DFT results

compound & space group & theory & remark & result \\
\hline
MnFe₂GeN & No. 140 & DFT (LDA) & not the ground state & net moment per formula unit 1.45 μB \\
Sn₃ZrSc₅ & No. 193 & DFT (r2SCAN) & - & total spin moment per formula unit 4.0 μB \\
PbZrF6 & Cmme & DFT (r2SCAN) & - & magnetic moment per formula unit 0.00 μB \\
Ir2CoAl3 & C2/m & DFT-PBE & - & net magnetic moment 0.20 μB/formula unit \\